{"formula": "amorphous Ag₁₀Ge₁₇S₇₃ (at.%)", "xc": "r2SCAN+rVV10", "remark": "a learned potential made the glass", "lattice vibrational entropy at room temperature [k_B per atom]": 3.96, "energy of zero-point motion [meV atom⁻¹]": 40.2}
{"formula": "amorphous Sn80In12W8 oxide", "xc": "r2SCAN+rVV10", "remark": "a learned potential made the glass", "lattice vibrational entropy at room temperature [k_B per atom]": 2.39, "energy of zero-point motion [meV atom⁻¹]": 69.0}
{"formula": "amorphous (SiO₂)₀.₄₅₉(ZrO₂)₀.₃₆₅(Ta₂O₅)₀.₁₇₆", "xc": "r2SCAN+rVV10", "remark": "a learned potential made the glass", "lattice vibrational entropy at room temperature [k_B per atom]": 2.14, "energy of zero-point motion [meV atom⁻¹]": 82.8}
{"formula": "amorphous (La₂O₃)₀.₃₆₁(HfO₂)₀.₃₁₃(ZrO₂)₀.₂₃₁(SiO₂)₀.₀₉₅", "xc": "r2SCAN+rVV10", "remark": "a learned potential made the glass", "lattice vibrational entropy at room temperature [k_B per atom]": 2.74, "energy of zero-point motion [meV atom⁻¹]": 60.8}